SOGGA11 gives Ti3Cr2 [R-3m] (at the lattice parameters of Ti3Mo2) a calculated band gap of 0.00 eV. r2SCAN with HSE06 band edges predicts that a ZrCu5 contact on GaN (000-1) (remark: this method failed its lab check) has an electron barrier of 0.45 eV and a hole barrier of 2.71 eV. r2SCAN meta-GGA gives the (001) facet of Zr6NbRh5 [Immm] (d_slab = 20.6 Å) a mean distance to the nearest neighbour of 2.795 Å, a distance between the film's outermost nuclei of 18.60 Å and a shortest distance between two atoms of 2.652 Å. r2SCAN meta-GGA gives LaNi4ZnGa2 [R-3m] an interband ε2 (0.5 eV) of 89, an interband ε2 (0.75 eV) of 52, an interband ε2 (1 eV) of 41, an interband ε2 (1.25 eV) of 32, an interband ε2 (1.5 eV) of 21 and an interband ε2 (2 eV) of 16. r2SCAN meta-GGA predicts that Ni5Pt2Zn2 [P-1] has a mean Bader charge (Ni) of 0.11 e, a mean Bader charge (Pt) of -0.72 e and a mean Bader charge (Zn) of 0.43 e. HSE06 hybrid DFT gives C5H10ErNO8 [P2_1] an electronic permittivity of 2.55, a refractive index of 1.60, a birefringence of 0.035, a reflectance below the gap of 0.053 and an electronic polarisability of 17.8 Å³ per formula unit. r2SCAN meta-GGA gives GdCuSi2 [Cmcm] a plasma frequency of 3.28 eV, a rms Fermi velocity of 5.61 ×10⁵ m/s, a resistivity times mean free path of 27.1 ×10⁻¹⁶ Ω m², a lowest plasma frequency of 3.11 eV, a highest plasma frequency of 3.47 eV and a resistivity times mean free path along best axis of 25.1 ×10⁻¹⁶ Ω m². HSE06 hybrid DFT predicts that PrPm2N3 [P-3m1] (remark: 4f levels left out) has a calculated least direct gap of 0.73 eV. r2SCAN meta-GGA gives a random alloy of Ti1.5Ta1.5Ge [I-4] an energy of formation of -0.42 eV/atom. r2SCAN+rVV10 gives TlMg2SbO6 [R3] a volume of 11.5 Å³/atom. r2SCAN meta-GGA predicts that Cs2RbScF6 [Fm-3m] has a volume of 20.6 Å³/atom. r2SCAN+rVV10 gives LiPbAcS3 [P2_1/m] an energy of formation of -1.61 eV/atom. r2SCAN meta-GGA predicts that KNpF6 [Fm-3m] has an electron density of states mass of 41 m_e, an effective density of conduction states at 300 K of 6.6e+21 per cm³, a distance to the next conduction band of its spin of 0.00 eV, a distance to the conduction bottom of the other spin of 0.48 eV, a hole density of states mass of 23 m_e and an effective density of valence states at 300 K of 2.8e+21 per cm³. r2SCAN+rVV10 with HSE06 band edges predicts that CdCl2 on SbI3 (remark: this method failed a lab check: barrier for holes) has a hole barrier from the lower sheet into the upper of 2.49 eV. r2SCAN+U predicts that MnNbO4 [Cc] (remark: the magnetic order is undecided) has a largest atomic moment of 3.39 μB, a magnetisation of 0.69 T and a lead of parallel spins over the best other order of 0.1 meV per magnetic atom. r2SCAN meta-GGA predicts that Y3InB [Pm-3m] has a field gradient Vzz (Y) of -19.5 ×10²¹ V/m², a field gradient's asymmetry (Y) of 0.00, a field gradient Vzz (In) of 0.00 ×10²¹ V/m² and a field gradient Vzz (B) of 0.00 ×10²¹ V/m². vdW-DF2 gives Na2LiN9 [C2/m] a hole mass (harmonic mean over directions) of 2.238 m_e, a highest zone-centre vibration of the computed cell of 2145 cm⁻¹ and an energy of mixing from NaN3 and LiN3 in the R-3m structure of 7.002 meV/atom. HSE06 hybrid DFT predicts that MgIn2GeN4 [I-42m] (-0.5% biaxial strain in the (100) plane) has a lattice constant c of 9.218 Å, a density of 5.904 g/cm³, a mean distance to the nearest neighbour of 1.969 Å, a shortest distance from Ge to its first shell of neighbours of 1.873 Å, a longest distance from Ge to its first shell of neighbours of 1.873 Å and a strain normal to the (100) plane of 0.555 %. r2SCAN meta-GGA predicts that ordered LaGa1.5Al2.5 [Ibam] has a permittivity at 633 nm (ε1) of -4.2 and a permittivity at 633 nm (ε2) of 27. WC gives In4Al2PN5 [P3m1] (remark: doubtful: it includes the strain energy of another functional's geometry) an energy of formation of -0.37 eV/atom. r2SCAN meta-GGA predicts that In5Ga4 [C2/m] has a states at the Fermi level of 0.39 per eV per atom. r2SCAN meta-GGA predicts that La8PdGa2 [C2/m] has an elastic constant (C11) of 49.3 GPa, an elastic constant (C12) of 31.7 GPa, an elastic constant (C13) of 25.9 GPa, an elastic constant (C22) of 66.1 GPa, an elastic constant (C23) of 37.7 GPa and an elastic constant (C33) of 54.9 GPa. DFT-LDA predicts that Cs4SrCaMg2Bi4 [Ama2] (remark: doubtful: it includes the strain energy of another functional's geometry) has an energy relative to the I-42m order of 12.34 meV/atom. r2SCAN meta-GGA gives La3Ge3Si2 [Cmcm] an electrons per atom (filled shells, La 5d) of 2.2, a band centre from the Fermi level (filled shells, La 5d) of -2.31 eV, an electrons per atom (filled shells, La 4f) of 0.2, a band centre from the Fermi level (filled shells, La 4f) of -1.54 eV, an electrons per atom (filled shells, Ge 4s) of 1.3 and a band centre from the Fermi level (filled shells, Ge 4s) of -8.69 eV. r2SCAN meta-GGA gives Y4HfZn5 [P4/mmm] a field gradient Vzz (Hf) of 9.84 ×10²¹ V/m², a field gradient's asymmetry (Hf) of 0.00, a quadrupole coupling size (Hf) of 802 MHz and a highest NQR line (Hf) of 172 MHz. r2SCAN meta-GGA gives AgAuTeS3 [P2_1/m] an elastic constant (C46) of 7.7 GPa. r2SCAN meta-GGA gives Sr2ZnCoO2S2 [P3m1] an energy above hull of 5 meV/atom, a cohesive energy of 4.61 eV/atom and a density of 4.36 g/cm³. r2SCAN meta-GGA predicts that NiAgZn4 [C2/m] has an energy of formation of -0.09 eV/atom. r2SCAN meta-GGA predicts that TiVGaC [P-3m1] (remark: metallic, and in good metals electrons carry most of the heat) has a bulk over shear modulus of 1.31, a longitudinal sound speed of 7.59 km/s, a transverse sound speed of 4.67 km/s, a mean sound speed of 5.15 km/s, a Debye temperature of 658 K and a minimum lattice thermal conductivity of 1.7 W/(m K). the RPA on formation and cohesion (on r2SCAN's orbitals) predicts that SnS3 [P21/m] has a cohesive energy by the RPA of 3.24 eV per atom. DFT-LDA gives Ti2CoPd [P4/mmm] a net moment of 0.00 μB/atom. r2SCAN meta-GGA gives SrS2O7 [Pa-3] an energy of formation of -1.86 eV/atom.